Simulation summary

BaHI3O9 [P21/c], interstitial hydrogen, in equilibrium with the phases into which the crystal would decompose by r²SCAN with HSE06 band edges => formation energy with Fermi level in mid gap 1.02 eV
Sc6PtSb2 [P-62m] by r2SCAN => interband ε2 (3 eV) 11, interband ε2 (5 eV) 8.4
TeO3 [R-3c], -2% biaxial strain in the (0001) plane by r2SCAN => lowest optical phonon at the zone centre (negative if imaginary) 226.8 cm⁻¹, mean lattice thermal conductivity at 300 K 66.92 W/(m K), lattice thermal conductivity across the c axis at 300 K 56.19 W/(m K), lattice thermal conductivity along the c axis at 300 K 88.39 W/(m K), mean lattice thermal conductivity at 300 K with a single isotope of each element 69.71 W/(m K)
Mg2ZnO3 [Immm], temperature: 300, bands: hse06, carriers: electrons, doping: 19 by r²SCAN's bands fitted to HSE06's (without spin-orbit coupling) => band gap of the bands used, in HSE06 4.77 eV
Sr2PtZn6 [P-3m1] by r2SCAN => reflectance (450 nm) 66 %, reflectance (550 nm) 70 %, reflectance (633 nm) 70 %, reflectance (650 nm) 71 %
Ca3AsBr2Cl [P4/mmm] by r²SCAN+rVV10 shifted to the HSE06 gap => refractive index at 589 nm (across c) 2.26, refractive index at 589 nm (along c) 2.30
CaY4Ag5 [P4/mmm] by r2SCAN (remark: metallic, and in good metals electrons carry most of the heat) => bulk over shear modulus 2.33, longitudinal sound speed 3.92 km/s, transverse sound speed 2.05 km/s, mean sound speed 2.29 km/s, Debye temperature 236 K, minimum lattice thermal conductivity 0.53 W/(m K)
ZnHfPtPd [F-43m], on the lattice of MgHfPtPd by r²SCAN+D3(BJ)-ATM => density of states within about 0.2 eV of the Fermi level 0.484 states/eV per atom, mean Fermi velocity 6.234 10⁵ m/s